Formula; Space group; Theory; Optical reflectivity R at 450 nm [%]; Optical reflectivity R at 550 nm [%]; Optical reflectivity R at 633 nm [%]; Optical reflectivity R at 650 nm [%]
cubic Y6In2ON; Fm-3m; DFT (r2SCAN); 56; 54; 61; 60
tetragonal Zr2MoPt; P4/mmm; DFT (r2SCAN); 61; 58; 56; 56
Ni2Pt2Zn3; C2/m; DFT (r2SCAN); 55; 60; 63; 63
monoclinic HfTi6Mn2; C2/m; DFT (r2SCAN); 59; 56; 55; 55
trigonal YScCSe; P-3m1; DFT (r2SCAN); 34; 39; 38; 39
tetragonal Cr3Mn; P4/mmm; DFT (r2SCAN); 46; 42; 43; 44
hexagonal Zr3Ru3SiP2; P-62m; DFT (r2SCAN); 50; 54; 54; 53
RhPt; P4/mmm; DFT (r2SCAN); 76; 79; 80; 81